crystal & space group & case & method & remark & result & expt. \\
\hline
Cr2MnZnN & Amm2 & - & DFT (r2SCAN) & - & shear modulus 86.2 GPa; modulus of elasticity 210 GPa; Poisson's coefficient ν 0.22; ρ$_{calc}$ 6.31 g/cc; B 125 GPa; A^U 0.10 & - \\
Ca$_2$Ti$_3$O$_8$ & No. 12 & antisite Ti on the Ca sublattice, growth conditions most conducive to defect formation & r2SCAN with HSE06 band edges & further charges may be stable & formation energy for E$_F$ in the middle of the band gap -2.35 eV & - \\
Mg3Ru5P4 & Pm & - & DFT (r2SCAN) & - & Drude plasma frequency 2.33 eV; rms band velocity at the Fermi level 2.52 ×10⁵ m/s; figure of merit ρ$_{0λ}$ 24.3 ×10⁻¹⁶ Ω m²; ħω_p,min 1.80 eV; maximum plasma energy ħω_p 2.70 eV; product of resistivity and electron mean free path along the most favourable axis 18.9 ×10⁻¹⁶ Ω m² & - \\
IrPt$_3$Zn$_4$ & No. 123 & - & DFT (r2SCAN) & - & interband contribution to ε$_2$ at 0.5 eV 51; interband contribution to ε$_2$ at 0.75 eV 37; interband contribution to ε$_2$ at 1 eV 25; interband contribution to ε$_2$ at 1.25 eV 18; interband contribution to ε$_2$ at 1.5 eV 16; interband contribution to ε$_2$ at 2 eV 14 & - \\
Bi2Te2S & R3m & - & r2SCAN+rVV10 and r2SCAN & - & hole–LO-phonon Fröhlich coupling α$_h$ 0.679; polaron binding energy E$_p$ (holes) 12 meV; effective mass of the hole polaron 0.49 m_e; effective longitudinal optical phonon frequency 18 meV & - \\
F-43m CdSe(110) on I-42d ZnSnAs2(110) & - & - & r2SCAN+rVV10 & - & interfacial work of separation 1.21 J/m²; shortest cross-interface distance d$_{min}$ 2.46 Å; interface dipole energy 0.10 eV & - \\
CuBe2GaSe4 & I-42m & - & hybrid DFT (HSE06) & - & clamped-ion dielectric permittivity ε(∞) 6.49; refractive index (RI) 2.55; refractive index anisotropy (Δn) 0.018; normal-incidence reflectance below the band gap 0.190; clamped-ion polarisability 24.0 Å³ per formula unit & - \\
Ca$_2$Sb$_2$S$_5$ & No. 14 & (100) facet, S termination above Ca, from the bulk band edges & hybrid DFT (HSE06) & - & surface ionization potential 4.98 eV & - \\
Ba$_2$LaNbO$_6$ & No. 148 & -1.6% equibiaxial strain in (0001) & DFT (r2SCAN) & - & strain energy 5.632 meV/atom; half-trace of the in-plane stress tensor (compression negative) -3.467 GPa & - \\
ordered Cd$_{0.25}$Zn$_{0.75}$Se & No. 38 & Zn-site vacancy, site 2a: 0 0 0.5 & r2SCAN+rVV10 with HSE06 band edges & further charges may be stable & zero-phonon line energy E$_{ZPL}$ for capture of an electron by the defect with charge -1 1.27 eV; Franck–Condon relaxation energy on electron trapping by the -1 charge state 0.39 eV; mean phonon energy E$_{ph}$ for capture of an electron by the -1 charge state 17 meV; lower limit on the Huang–Rhys factor for electron capture by a center of charge -1 23.0; classical electron capture barrier ΔE$_b$ (initial charge -1) 0.51 eV; luminescence band maximum for radiative capture of an electron by the defect with charge -1 0.89 eV & - \\
CsLuCdTe$_3$ & No. 63 & T/K = 300 & r2SCAN+rVV10 & - & cubic force at classical thermal amplitudes (% of harmonic) 22; four-phonon share of heat-carrying phonon scattering in per cent 13; percentage of κ$_{lat}$ carried by phonon coherences 6 & - \\
Hf$_2$MoO$_7$ & No. 14 & - & r2SCAN+rVV10 & - & formation energy per atom -3.11 eV per atom & - \\
RbSeO$_2$F & No. 62 & - & BSE on r2SCAN & - & X-ray linear dichroism (XLD) at the fluorine K edge 5.11 Mb; BSE core-exciton binding energy of the first F K-edge peak 3.1 eV & - \\
CuGe & No. 194 & - & DFT (r2SCAN) & - & Δ$_{SC}$ 0.28 meV; spread in the pairing gap Δ 81 %; London penetration depth λ$_L$ 29 nm; coherence length 550 nm; phonon-enhanced Sommerfeld coefficient 2.4 mJ/(K² mol of formula units); N_↑(E$_F$) + N_↓(E$_F$) 0.32 per eV per atom & - \\
BaCuB2O5 & C2 & - & BLYP & in its own antiferromagnetic order & magnetization M 0.00 μB per atom & - \\
ordered In$_{0.5}$Al$_{0.5}$P & No. 160 & - & DFT (r2SCAN) & without LO-TO splitting & highest-frequency Γ mode without LO–TO splitting 446 cm-1 & - \\
Ba2InO3Br & P4/nmm & electrons & r2SCAN+SOC & - & Seebeck coefficient at 600 K and a carrier concentration of 1e+18 cm⁻³ -467 μV/K; Seebeck coefficient at 600 K and a carrier concentration of 1e+19 cm⁻³ -273 μV/K; Seebeck coefficient at 600 K and a carrier concentration of 1e+20 cm⁻³ -114 μV/K & - \\
BaPoTeO$_6$ & No. 149 & - & r2SCAN shifted to the HSE06 gap & - & index of refraction at 589 nm for light polarized perpendicular to the c-axis 2.09; n (E ∥ c, λ = 589 nm) 1.94 & - \\
RbGdTe$_4$ & No. 125 & (101) facet, Te termination above Te and RbGd, from the bulk band edges & hybrid DFT (HSE06) & - & surface ionization potential 3.96 eV & - \\
low-temperature germanium disulfide & No. 43 & - & r2SCAN+rVV10 & - & mean vibrational wavenumber of the Ge sublattice 209 cm-1; mean vibrational wavenumber of the S sublattice 250 cm-1 & - \\
F$\bar{4}$3m GaSb(110)/Pm$\bar{3}$m Ca$_3$BiN(110) junction & - & - & r2SCAN+rVV10 & - & interfacial work of separation 0.616 J/m²; shortest film–substrate distance 2.96 Å & - \\
Ta$_2$VPt & No. 40 & - & DFT (r2SCAN) & - & cell volume per atom 16.2 Å³/atom & - \\
ZnCr2O4 & Fd-3m & - & r2SCAN+U & - & hull distance 0.0 meV/atom; ρ$_{calc}$ 5.36 g/cc & density 5.3 g/cm³ (cubic, 288 K) \\
SrPtGa & No. 187 & - & PET-OMAD-S (machine-learned potential) & - & lowest Γ-point phonon frequency excluding acoustic modes (imaginary reported as negative) 76.96 cm-1 & - \\